At the r²SCAN level, the (01-15) surface of delafossite CuScO2 [R-3m] (ending in half a plane of Cu over ScO2, from the bulk band edges) shows a surface ionization energy of 4.56 eV.
According to r2SCAN+rVV10, for the best-conducting or the mean polarisation, 4Ha-NbSe2 (remark: above a zero of ε1 at 0.43 eV that is too damped to count) has a lowest plasmon energy (best-conducting or mean polarization) of 20.70 eV.
According to r2SCAN+U+rVV10, As2F12Mn [P-1] has a max. atomic-sphere spin moment m_s of 4.29 μB.
According to r2SCAN+DMFT at 600 K with a fixed double counting, Pd5Se8 (palladium selenide) [F-43m] has a percentage of magnetic-ion-derived states at the poorer edge of the DMFT gap E_g, reported as 0 if E_g is zero or set by a wide band of 0.00 %.
At the r²SCAN level, intermetallic Ca2PtAu [Amm2] shows a real part ε_1 of the complex permittivity for 633 nm light of 4.5 and an absorptive part ε_2 of the complex permittivity for 633 nm light of 16.
According to HSE06 + SOC, holes in TiRuRhAl [F-43m] has an absolute Seebeck coefficient S(T = 300 K) at doping level N = 1e+18 cm⁻³ of 410 μV/K, an absolute Seebeck coefficient S(T = 300 K) at doping level N = 1e+19 cm⁻³ of 228 μV/K, an absolute Seebeck coefficient S(T = 300 K) at doping level N = 1e+20 cm⁻³ of 95 μV/K and an absolute Seebeck coefficient S(T = 300 K) at doping level N = 1e+21 cm⁻³ of 25 μV/K.
According to r²SCAN, intermetallic YScInGa [P4mm] has an optical reflectivity R at 450 nm of 59 %, an optical reflectivity R at 550 nm of 58 %, an optical reflectivity R at 633 nm of 58 % and an optical reflectivity R at 650 nm of 58 %.
At the HSE level, BaAgInF6 (barium silver indium fluoride) [P312] shows a calculated E_g^dir of 4.44 eV and a calculated band-gap energy (incl. SOC) of 4.32 eV.
At the HSE level, a (100)-oriented film of intermetallic Hf2IrCo2 (thickness ≈ 10 Å, indices referred to the ordered cell, Ru substituted for the outermost Co) shows a calculated band gap of 0.00 eV.
According to r²SCAN, CrNi12Sb3 (chromium nickel antimonide) [P4/mmm] has a plasma frequency of 2.45 eV, an rms band velocity at the Fermi level of 2.06 ×10⁵ m/s, a ρλ of 18.9 ×10⁻¹⁶ Ω m², a smallest intraband plasma frequency of 2.05 eV, a largest intraband plasma frequency of 2.62 eV and a ρλ product along the best axis of 15.9 ×10⁻¹⁶ Ω m².
At the GGA-PBEsol level, Al6MoO12 (aluminum molybdenum oxide) [R-3] shows a volume per atom of 9.1 A^3/atom.
At the r2SCAN+rVV10 level, Ca2CuSb (calcium copper antimonide) [Fm-3m] shows a shear modulus of 29.2 GPa and an elastic modulus of 72.2 GPa.
At the GFN1-xTB (tight binding) level, CGe7 [Pmm2] (+2% equibiaxial strain in (010)) shows a density of states within about 0.2 eV of the Fermi energy of 0.073 states/eV per atom, an E_strained − E_unstrained of 6.950 meV/atom and a mean in-plane stress (negative in compression) of 2.529 GPa.
At the r²SCAN level, intermetallic LaRuZnGa2 [P4/mmm] shows a volume per atom of 21.2 A^3/atom.
According to r²SCAN, BaCu4Se4 (barium copper selenide) [I4/m] has a resistivity × MFP, worst axis of 30.6 ×10⁻¹⁶ Ω m².
At the HSE level, NiPdF6 (nickel palladium fluoride) [R-3] (remark: without scattering by spins) shows a κ_lat (a axis, 300 K, HSE06 BTE) of 9.19 W m⁻¹ K⁻¹, a κ_L along b at room temperature (BTE, HSE06) of 9.19 W m⁻¹ K⁻¹, a c-axis κ_l at room temperature obtained by solving the BTE at the HSE06 level of 12.78 W m⁻¹ K⁻¹, a mean lattice contribution to the thermal conductivity at room temperature with all elements monoisotopic (Boltzmann equation, HSE06) of 10.46 W m⁻¹ K⁻¹ and a κ_L along the highest-κ_L direction (BTE, HSE06, 300 K) of 12.78 W m⁻¹ K⁻¹.
At the r²SCAN level, intermetallic Zr3Co2Pd [P4/mmm] shows an ε_2 at 3 eV excluding the intraband (Drude) term of 16 and an ε_2 at 5 eV excluding the intraband (Drude) term of 12.
At the LDA level, CrCu2SbTe4 [R-3m] (1/1 SL) shows a largest local magnetic moment (spin contribution) of 3.211 μB.
At the r2SCAN shifted to the HSE06 gap level, rooseveltite (AsBiO4) shows a lowest photon energy with direct absorption coefficient α_dir ≥ 1 μm⁻¹ of 4.95 eV, a calculated absorption onset relative to the band gap of 0.13 eV, a lowest photon energy with direct absorption coefficient α_dir ≥ 10 μm⁻¹ of 5.23 eV, a direct-transition absorption coefficient α(589 nm) of 0.00 per μm and an ideal PCE at 0.5 μm absorber thickness (direct transitions only) of 0.0 %.
According to r²SCAN, PbTi2O6 (lead titanium oxide) [C2/m] (T = 600 K) has a frequency at 50% cumulative lattice thermal conductivity for 100 nm grains of 105 cm⁻¹ and a frequency at 90% cumulative lattice thermal conductivity for 100 nm grains of 502 cm⁻¹.
At the r²SCAN level, intermetallic ZrTiPt [Imma] shows a bulk modulus B_0 of 170 GPa.
According to HSEsol, intermetallic TiNb2WAl12 [Cmm2] has a density of states within about 0.4 eV of the Fermi energy of 0.140 states/eV per atom.
According to r2SCAN+rVV10, I-4 ZnGa2Te4(001) on Fd-3m Si(100), fit 2 has a shortest interatomic distance across the interface of 2.39 angstrom and an interface dipole barrier of -0.637 eV.
According to r2SCAN + SOC, holes in MgPTe3 [C2/m] (remark: The undoped crystal's own electrons and holes change the coefficient by 10 μV/K or more up to 10¹⁸ per cm³ at 900 K, and the second set's often at heavier doping and lower temperature too. Those values hang on the gap, and on giving electrons and holes the same relaxation time. r2SCAN usually makes a gap too narrow. HSE06 gives these bands a gap of 1.44 eV) has an absolute Seebeck coefficient S(T = 300 K) at doping level N = 1e+18 cm⁻³ of 549 μV/K, an absolute Seebeck coefficient S(T = 300 K) at doping level N = 1e+19 cm⁻³ of 353 μV/K, an absolute Seebeck coefficient S(T = 300 K) at doping level N = 1e+20 cm⁻³ of 175 μV/K and an absolute Seebeck coefficient S(T = 300 K) at doping level N = 1e+21 cm⁻³ of 52 μV/K.
At the r2SCAN+U+rVV10 level, Tl2MnPdBr6 (thallium manganese palladium bromide) [C2/m] shows a calculated band gap of 1.23 eV.
At the r2SCAN+rVV10 level, Y2Te5 (yttrium telluride) [Cmcm] shows an energy barrier for interlayer sliding of 3.93 meV/Å² and an interlayer sliding barrier (at the harder gap if there are two) of 3.93 meV/Å².
At the HSE06 + SOC level, positive charge carriers (holes) in β-CrHgO4 shows a maximum S²σ/τ at room temperature of 12 ×10¹⁰ W/(m K² s), a maximum S²σ/τ at 600 K of 30 ×10¹⁰ W/(m K² s) and a maximum S²σ/τ at 900 K of 43 ×10¹⁰ W/(m K² s).
According to r2SCAN+rVV10 with HSE06 band edges, a S-site vacancy (VS) in Bi4S3Se3 [Pmc21] (Wyckoff position 2b at (0.5, 0.45, 0.27), most favourable chemical potential limit for the defect) (remark: further charges may be stable) has a formation energy at the VBM for charge state +2 of -1.55 eV and a formation energy at the VBM for charge state 0 of 1.11 eV.
According to r²SCAN, intermetallic Ca2AuZn5 [Cmcm] has an ε_2 at 0.5 eV excluding the intraband (Drude) term of 99, an ε_2 at 0.75 eV excluding the intraband (Drude) term of 72, an ε_2 at 1 eV excluding the intraband (Drude) term of 56, an ε_2 at 1.25 eV excluding the intraband (Drude) term of 35, an ε_2 at 1.5 eV excluding the intraband (Drude) term of 25 and an ε_2 at 2 eV excluding the intraband (Drude) term of 15.
According to r²SCAN, the V 2p core level of D022 VAl3 [I4/mmm] (reference: vanadium, in space group 229) has a core-level binding energy referenced to the Fermi level of 512.47 eV, a XPS chemical shift of 0.37 eV, an initial-state shift of 0.29 eV and a core-hole screening contribution to the binding energy shift of 0.08 eV.
At the r²SCAN level, Sr2IrSnN (strontium iridium tin nitride) [P4/mmm] shows a volume per atom of 24.0 A^3/atom.
According to r2SCAN + SOC, Cs2LiCrI6 (cesium lithium chromium iodide) [P-3m1] has a m_L(Cr) with spins along the a direction of 0.056 μB.